hexagonal MgZr6Sn [P-6m2] / PBEsol / shear modulus μ 46 GPa / Young's modulus E 120 GPa
monoclinic Y3IrGe3 [C2/m] / r²SCAN / heat of formation -0.99 eV/atom
ZnMn2O4 [I41/amd] / HSE06+D3 (remark: in its own antiferromagnetic order) / magnetic moment per atom 0.00 μ_B/atom
tetragonal Ca2LaInO [P4/mmm] / r²SCAN / unit-cell parameter a 4.888 Å / length of lattice vector c 5.078 Å / mass density 4.788 g/cm3 / average distance from each atom to its closest neighbor 2.666 Å / average distance from In to its 12 nearest neighbors 3.502 Å
Ca4Pd [Pm-3m] / HISS (remark: without LO-TO splitting) / highest Γ-point phonon frequency 193 cm-1
hexagonal Sc5HfGa3 [P63/mcm] / r²SCAN / mean atoms-in-molecules (AIM) basin volume for Sc 13.3 Å³ / mean atoms-in-molecules (AIM) basin volume for Hf 20.9 Å³ / mean atoms-in-molecules (AIM) basin volume for Ga 31.2 Å³
melilite-type Sr2MgGe2O7, oxygen-site nitrogen (N_O), 2c site (0, 0.5, 0.82), most favorable growth conditions for this defect / r2SCAN with HSE06 band edges / defect formation energy at the valence band maximum (q = +3) 0.49 eV / defect formation energy at the valence band maximum (q = +2) 0.53 eV / defect formation energy at the valence band maximum (q = 0) 2.96 eV / defect formation energy at the valence band maximum (q = -1) 5.37 eV
tetragonal ZnSnAs2(110) with a tetragonal HgCdTe2(100) [zincblende (110)] overlayer / r2SCAN+rVV10 with HSE06 band edges / band offset VBM(HgCdTe2) − VBM(ZnSnAs2) -0.357 eV / band offset CBM(HgCdTe2) − CBM(ZnSnAs2) -0.568 eV